Computed values

crystal & space group & method & result \\
\hline
SiTa$_{4}$Zn & I422, No. 97 & r²SCAN & mean Bader charge (Ta) 0.63 e; mean Bader charge (Zn) -1.06 e; mean Bader charge (Si) -1.45 e \\
AsI$_{3}$Zn$_{3}$ & Pm, No. 6 & r²SCAN+rVV10 & mean Bader charge (Zn) 0.69 e; mean Bader charge (As) -0.76 e; mean Bader charge (I) -0.44 e \\
MoPtSi & Pnma, No. 62 & r²SCAN & mean Bader charge (Mo) 0.69 e; mean Bader charge (Pt) -1.47 e; mean Bader charge (Si) 0.78 e \\
Br$_{6}$K$_{2}$LaTl & R3, No. 146 & r²SCAN+rVV10 & mean Bader charge (K) 0.85 e; mean Bader charge (Tl) 0.70 e; mean Bader charge (La) 2.02 e; mean Bader charge (Br) -0.74 e \\